DFT results

With HSE03, we obtain for MnNi5Ga6 (Immm) (remark: not the ground state) a magnetic moment of 3.71 μB/formula unit.